Simulation summary

C$_{4}$H$_{12}$N$_{6}$O$_{4}$S$_{2}$ (space group C2/c) | r2SCAN+rVV10 | VB1–VB2 splitting 0.10 eV
Sr$_{2}$IrN (space group P4/mmm) | HSE | computed bandgap energy 0.00 eV
KGdTe2O8 (space group Cmcm) | r²SCAN | 5s-projected electron count per Te site in the occupied bands 0.7 | occupied Te 5s band center relative to the valence band maximum -9.71 eV | 5p-projected electron count per Te site in the occupied bands 1.3 | occupied Te 5p band center relative to the valence band maximum -5.53 eV | 2p-projected electron count per O site in the occupied bands 5.0 | occupied O 2p band center relative to the valence band maximum -2.49 eV
wurtzite cadmium(II) selenide (space group P6$_{3}$mc), Se$_\text{i}$ | r2SCAN+rVV10 with HSE06 band edges | 0–0 transition energy for electron capture starting from charge state +1 1.14 eV | Franck–Condon relaxation energy on electron trapping by the +1 charge state 0.32 eV | avg. phonon energy (e⁻ capture at q = +1) 18 meV | lower limit on the Huang–Rhys factor for electron capture by a center of charge +1 17.5 | classical energy barrier to non-radiative electron capture by the defect in charge state +1 0.52 eV | luminescence band maximum for radiative capture of an electron by the defect with charge +1 0.82 eV
Fe$_{2}$InO$_{4}$ (space group P2/c) | r²SCAN | ΔE$_{hull}$ 42 meV per atom | cohesive energy E$_{c}$ 4.94 eV/atom | density ρ 5.85 g cm⁻³
Bi$_{4}$Sb$_{2}$S$_{9}$ (11-1) (space group C2/c), top layer half a layer of Bi$_{2}$S$_{2}$, then S, from the bulk band edges | HSE | valence band maximum below the vacuum level 5.52 eV
cubic zinc(II) sulfide, -1% isotropic strain within the (110) plane | DD-PBE0 | computed smallest direct gap 3.406 eV [experiment: unstrained ZnS (zincblende, F-43m): band gap = 3.8 eV (direct)]
Cu2CoF8 (space group P-1) | r2SCAN+U+rVV10 | ΔE$_{hull}$ 62 meV per atom | density ρ 4.36 g cm⁻³
Zr$_{6}$AgBi (space group Fmmm) | r²SCAN | DOS at E$_{F}$ 0.98 per eV per atom
β-cristobalite silicon(IV) oxide (space group I-42d) | r²SCAN | largest normal-mode wavenumber at the simulation cell's Brillouin-zone center 1138 1/cm
scheelite-type zirconium(IV) silicate, V$_\text{O}$ | r2SCAN with HSE06 band edges | zero-phonon transition energy for hole capture by the q = 0 defect 3.49 eV | relaxation energy E$_{rel}$ (hole capture, initial charge 0) 1.60 eV | ⟨ħω⟩ (h⁺ capture, initial q = 0) 58 meV | classical NMP hole-capture barrier (initial charge state 0) 0.56 eV | free-to-bound emission peak (radiative hole capture, initial q = 0) 1.89 eV | emission linewidth at 300 K for hole capture by the 0 charge state 0.80 eV
amorphous Zr40La31Hf29 oxynitride with 6% N | r²SCAN (remark: a learned potential made the glass) | ε(0) 20.765
La$_{2}$CoZnC (space group P4/mmm) | r²SCAN | average Bader volume of La 23.4 Å³ | average Bader volume of Co 18.2 Å³ | average Bader volume of Zn 27.2 Å³ | average Bader volume of C 13.8 Å³
dilithium peroxide (LiO) (space group P4$_{2}$/mnm), [100] axis strained uniaxially by +0.8% | GGA-PBEsol | min. optical phonon freq. at Γ (imag. as negative) 115.8 1/cm
Fe2InSnO6 (space group P1) | r2SCAN+U | 3d-projected electron count per Fe site in the occupied bands 5.9 | occupied Fe 3d band center relative to the valence band maximum -5.13 eV | 5s-projected electron count per In site in the occupied bands 0.5 | occupied In 5s band center relative to the valence band maximum -6.68 eV | 5p-projected electron count per In site in the occupied bands 0.7 | occupied In 5p band center relative to the valence band maximum -5.16 eV
Sr$_{3}$B$_{6}$O$_{11}$F$_{2}$ (space group P2$_{1}$) | r²SCAN | index of refraction (polarization at polar angle 34° from z, azimuth 180° from x) 1.597 | index of refraction (polarization at polar angle 56° from z, azimuth 0° from x) 1.639 | n (E ∥ b) 1.639
Ba$_{4}$NiAu (space group C2/m) | MACE-MPA-0 (machine-learned potential) | polycrystalline shear modulus in the Voigt-Reuss-Hill approximation 6.09 GPa | VRH Young's modulus 15.46 GPa | Poisson's ratio (Voigt–Reuss–Hill average) 0.269 | speed of sound (longitudinal, polycrystalline) 2.028 km/s | shear sound speed (polycrystalline) 1.141 km/s | Debye temperature (elastic) 104.3 K
FeCoNiZn (space group F-43m) | r²SCAN | net spin moment 1.25 μ_B/atom
Bi4V2O11 (space group P1) | r2SCAN+rVV10 | electron effective mass along a direction 18° from [100] 3.5 m₀ | effective electron mass at 17° to the b* axis 7.0 m₀ | effective mass of electrons at an angle of 17° to the crystallographic c axis 7.7 m₀
AgTeF6 (space group Fm-3m) | r²SCAN | computed bandgap energy 0.00 eV
HgMoIr2 (space group P4/mmm) | r²SCAN | density of states within about 0.4 eV of the Fermi energy 0.567 states/eV per atom | polycrystalline shear modulus in the Voigt-Reuss-Hill approximation 89.91 GPa | VRH Young's modulus 238.1 GPa | C11 438.6 GPa | C12 114.6 GPa | C13 158.3 GPa
Ni$_{2}$Bi (space group Pmma) | r2SCAN+rVV10 (remark: the magnetic order is undecided) | maximum local moment m$_{max}$ 0.88 Bohr magnetons | magnetization 0.27 T | modulus of the electron spin polarization P(E$_{F}$) 59 % | lowest energy among non-FM spin configurations, referenced to FM 0.0 meV per magnetic atom
Sc$_{4}$Ag$_{3}$Ga (space group R-3m) | r²SCAN | 4p-projected electron count per Ga site in the occupied bands 3.0 | occupied Ga 4p band center relative to the Fermi level -2.17 eV
ZrMoW$_{2}$N$_{2}$ (space group Amm2) | GGA-PBEsol | ΔH$_{f}$ -0.51 eV/atom